DFT results

We ran r2SCAN+rVV10 with HSE06 band edges on a S-on-Cd antisite (S_Cd) in ordered Hg0.5Cd0.5S (Pmn21) (remark: further charges may be stable) and found that its transition level above valence band (+2/+1) is 0.19 eV, its transition level below conduction band (+2/+1) is 1.05 eV, its transition level above valence band (+1/0) is 0.78 eV and its transition level below conduction band (+1/0) is 0.46 eV.

We ran DFT-HSE06 on an O-on-Bi antisite (O_Bi) in Y3BiO3 (C2/m) and found that its transition level above valence band (+1/0) is 0.22 eV, its transition level below conduction band (+1/0) is 0.49 eV, its transition level above valence band (0/-1) is 0.48 eV and its transition level below conduction band (0/-1) is 0.23 eV.

We ran r2SCAN with HSE06 band edges on Al on the Zr site (Al_Zr) in Na2Cu2ZrS4 (C2/m) and found that its transition level above valence band (0/-1) is 0.07 eV and its transition level below conduction band (0/-1) is 0.67 eV.

When a Te-on-Cd antisite (Te_Cd) in ordered Mg0.75Cd0.25Te (P-4m2) is calculated with r2SCAN+rVV10 with HSE06 band edges, the transition level above valence band (+2/+1) is 0.35 eV, the transition level below conduction band (+2/+1) is 2.43 eV, the transition level above valence band (+1/0) is 0.79 eV, the transition level below conduction band (+1/0) is 1.98 eV, the transition level above valence band (0/-1) is 1.71 eV and the transition level below conduction band (0/-1) is 1.07 eV.

When O vacancy in Ag2GaBO4 (I-4) is calculated with DFT-HSE06 (remark: further charges may be stable), the transition level above valence band (+2/0) is 1.33 eV and the transition level below conduction band (+2/0) is 0.74 eV.

We ran DFT-HSE06 on H in an interstitial position (H_i) in Sr2Al6O11 (Pnnm) and found that its transition level above valence band (+1/-1) is 3.84 eV and its transition level below conduction band (+1/-1) is 2.11 eV.

We ran DFT-HSE06 on Br on the Se site (Br_Se) in InGeSe (R-3m) and found that its transition level above valence band (+1/0) is 0.74 eV and its transition level below conduction band (+1/0) is 0.01 eV.

When a P-on-Al antisite (P_Al) in Ca3AlP3 (Pnma) is calculated with r2SCAN with HSE06 band edges, the transition level above valence band (+2/+1) is 0.52 eV, the transition level below conduction band (+2/+1) is 1.04 eV, the transition level above valence band (+1/0) is 0.72 eV, the transition level below conduction band (+1/0) is 0.84 eV, the transition level above valence band (0/-1) is 1.36 eV and the transition level below conduction band (0/-1) is 0.19 eV.

When H in an interstitial position (H_i) in Sc2Se2S (C2/m) is calculated with DD-RSH-CAM, the transition level above valence band (+1/-1) is 1.66 eV and the transition level below conduction band (+1/-1) is 0.14 eV.

We ran DFT-HSE06 on B on the Si site (B_Si) in MgAl2SiN4 (I-42m) (remark: further charges may be stable) and found that its transition level above valence band (+1/0) is 1.23 eV, its transition level below conduction band (+1/0) is 3.26 eV, its transition level above valence band (0/-1) is 1.45 eV and its transition level below conduction band (0/-1) is 3.03 eV.

When H in an interstitial position (H_i) in Hf2N2Se (P63/mmc) is calculated with r2SCAN with HSE06 band edges, the transition level above valence band (+1/-1) is 0.95 eV and the transition level below conduction band (+1/-1) is 0.52 eV.

When H in an interstitial position (H_i) in ordered MgGe0.5Si0.5N2 (Pmn21) is calculated with DFT-HSE06, the transition level above valence band (+1/-1) is 2.81 eV and the transition level below conduction band (+1/-1) is 1.16 eV.

When a native O interstitial adjacent to Al on the Y site (O_i–Al_Y) in cubic yttrium oxide is calculated with PBE0, the transition level above valence band (+2/0) is 1.41 eV and the transition level above valence band (0/-2) is 2.75 eV.

When F on the O site (F_O) in nordenskiöldine (CaSn(BO3)2) is calculated with r2SCAN with HSE06 band edges, the transition level above valence band (+1/-1) is 4.37 eV and the transition level below conduction band (+1/-1) is 1.51 eV.

When Si on Zr's site in ZrO2 (Pca21) is calculated with DFT-HSE06, the transition level above valence band (+4/+2) is 0.87 eV, the transition level below conduction band (+4/+2) is 4.63 eV, the transition level above valence band (+2/0) is 1.23 eV, the transition level below conduction band (+2/0) is 4.28 eV, the transition level above valence band (0/-1) is 4.88 eV and the transition level below conduction band (0/-1) is 0.62 eV.

We ran r2SCAN with HSE06 band edges on Li on the Mg site (Li_Mg) in MgGeTeO6 (P-31c) (remark: further charges may be stable) and found that its transition level above valence band (0/-1) is 1.25 eV and its transition level below conduction band (0/-1) is 3.48 eV.

When V on Hf's site in 1T-HfS2 (P-3m1) is calculated with DFT-HSE06, the transition level above valence band (0/-1) is 0.48 eV and the transition level below conduction band (0/-1) is 1.38 eV.

We ran r2SCAN with HSE06 band edges on Al on the Ge site (Al_Ge) in Cu2CdGeSe2S2 (C2) and found that its transition level above valence band (0/-1) is 0.05 eV and its transition level below conduction band (0/-1) is 1.15 eV.

We ran DFT-HSE06 on interstitial Ti in LiNbO3-type MgTiO3 (R3c) and found that its transition level above valence band (+4/+3) is 2.91 eV, its transition level below conduction band (+4/+3) is 2.20 eV, its transition level above valence band (+3/+2) is 3.57 eV and its transition level below conduction band (+3/+2) is 1.54 eV.

We ran DFT-HSE06 on P on Si's site in HfSiO4 (I41/amd) (remark: some electrons of P_Si(-3) may be the host's own; some electrons of P_Si(-5) may be the host's own; P_Si(-5) may not be converged) and found that its transition level above valence band (-3/-5) is 6.88 eV and its transition level below conduction band (-3/-5) is 0.36 eV.

We ran DD-RSH-CAM on a vacant Cu site (Va_Cu) in wurtz-stannite copper zinc silicon sulfide and found that its transition level above valence band (0/-1) is 0.16 eV and its transition level below conduction band (0/-1) is 3.14 eV.

When Ta on the Ti site (Ta_Ti) in BaTi2F10 (C2/c) is calculated with DFT-HSE06 (remark: further charges may be stable), the transition level above valence band (+1/0) is 5.39 eV and the transition level below conduction band (+1/0) is 0.81 eV.

We ran DFT-HSE06 on C on the O site (C_O) in β-antimony tetroxide (C2/c) (Wyckoff site 8f, x = 0.19, y = 0.45, z = 0.68) (remark: further charges may be stable) and found that its transition level above valence band (-1/-2) is 2.22 eV and its transition level below conduction band (-1/-2) is 1.29 eV.

When Si on the Al site (Si_Al) in ordered CuGa0.5Al0.5Se2 (I-42m) is calculated with DFT-HSE06, the transition level above valence band (+1/0) is 1.35 eV and the transition level below conduction band (+1/0) is 0.02 eV.

We ran r2SCAN with HSE06 band edges on a vacant Ga site (Va_Ga) in monoclinic calcium gallate (reduced coordinates (0.3, 0.1, 0.89), position 4e) (remark: further charges may be stable) and found that its transition level above valence band (+3/+1) is 1.33 eV, its transition level below conduction band (+3/+1) is 3.55 eV, its transition level above valence band (+1/-1) is 1.84 eV, its transition level below conduction band (+1/-1) is 3.04 eV, its transition level above valence band (-1/-3) is 2.79 eV and its transition level below conduction band (-1/-3) is 2.09 eV.

We ran r2SCAN with HSE06 band edges on F on the O site (F_O) in orthorhombic praseodymium borate (4c position, (x, y, z) = (0.1, 0.25, 0.57)) (remark: 4f levels left out) and found that its transition level above valence band (+1/-1) is 4.57 eV and its transition level below conduction band (+1/-1) is 1.77 eV.

We ran DD-RSH-CAM on Li on the Cd site (Li_Cd) in CdSiAsP (Cc) and found that its transition level above valence band (0/-1) is 0.02 eV and its transition level below conduction band (0/-1) is 1.81 eV.

We ran DFT-HSE06 on a native O interstitial (O_i) in orthorhombic yttrium tungstate (Pbcn) and found that its transition level above valence band (-1/-2) is 4.03 eV and its transition level below conduction band (-1/-2) is 2.12 eV.

We ran DFT-r2SCAN on S on the O site adjacent to Li on the Ga site (S_O–Li_Ga) in beta-gallium oxide (C2/m) (remark: Li_Ga–S_O(+6) may not be converged; Li_Ga–S_O(+4) has rearranged away from the named sites) and found that its transition level above valence band (+6/+4) is -0.52 eV.

When a vacant N site (Va_N) in Ca4TiN4 (P-1) (crystallographic site 2i, (x, y, z) = (0.03, 0.29, 0.89)) is calculated with DD-RSH-CAM (remark: further charges may be stable), the transition level above valence band (+3/+1) is 1.10 eV, the transition level below conduction band (+3/+1) is 1.74 eV and the transition level above valence band (+1/0) is 2.67 eV.

When Co on the Li site (Co_Li) in Li5TaO5 (C2/m) (crystallographic site 4i, (x, y, z) = (0.29, 0, 0.15)) is calculated with DFT-HSE06, the transition level above valence band (0/-1) is 4.78 eV and the transition level below conduction band (0/-1) is 0.59 eV.

When a vacant Au site (Va_Au) in NaAu(IO3)4 (P1) is calculated with DFT-HSE06 (remark: further charges may be stable), the transition level above valence band (+3/+1) is 0.47 eV, the transition level below conduction band (+3/+1) is 3.13 eV, the transition level above valence band (+1/-1) is 2.35 eV, the transition level below conduction band (+1/-1) is 1.24 eV, the transition level above valence band (-1/-3) is 2.52 eV and the transition level below conduction band (-1/-3) is 1.07 eV.